Calculated properties

Compound & Space group & Theory & Remark & Result \\
\hline
Ag$_2$KPS$_3$Se & Cm, No. 8 & r2SCAN & - & energy above the hull (EAH) 4 meV/atom; cohesive energy per atom 3.24 eV per atom; mass density 4.07 g/cm3 \\
CaMg$_5$S$_6$ & C2/m, No. 12 & r2SCAN & - & C46 -1.4 GPa \\
IrMgNd$_2$O$_6$ & P2$_1$/c, No. 14 & r2SCAN & - & C46 -4.6 GPa \\
Sc2SnSiSe6 & P63/mcm & r²SCAN+rVV10 & - & mass density 4.44 g/cm3; energy above the lowest-energy combination of other phases 135 meV/atom; cohesive energy per atom 4.39 eV per atom \\
AlGaTe$_3$(010) surface & Cc, No. 9 & the study of adsorption in HSE06 (starting from r²SCAN+rVV10's structures) & - & H adsorption energy (HSE06) 0.54 eV \\
MoS$_4$Se$_2$V$_2$ & P3m1, No. 156 & vdW-DF-cx & - & theoretical band gap 0.00 eV \\
Pd$_2$Ti & Immm, No. 71 & r2SCAN & - & first-neighbor distance r(Ti–Pd) 2.68 Å \\
Sb$_2$Y & Cmce, No. 64 & r²SCAN+rVV10 & - & K$_0$ 66 GPa \\
IrNbSi & Pnma, No. 62 & HSE06 + SOC & - & Seebeck coefficient S of the undoped material at 300 K -1 μV K⁻¹; Seebeck coefficient S of the undoped material at 600 K -4 μV K⁻¹; Seebeck coefficient S of the undoped material at 900 K -3 μV K⁻¹ \\
amorphous Se-Ge-As (16 at.% Ge and 8 at.% As, balance Se) & - & r²SCAN with HSE06's shift & a learned potential made the glass & refractive index (1550 nm) 2.536 \\
MgAl2Si6O16 & P1 & r2SCAN & - & effective hole mass along a direction tilted 20° from the normal to the a–b plane 3.0 m0; hole effective mass at 19 degrees from the crystallographic a direction 28 m0 \\
Er$_2$IrRu(211) surface & Fm$\bar{3}$m, No. 225 & r2SCAN & - & workfunction 3.33 eV \\